Crystal, Symmetry, Theory, Nearest-neighbour bond length d(Pu–Br) [angstrom], Nearest-neighbour bond length d(Tl–Br) [angstrom], Nearest-neighbour bond length d(Rb–Br) [angstrom]
Rb3Tl3PuBr8, R-3m, r2SCAN+rVV10, 3.02, 3.32, 3.38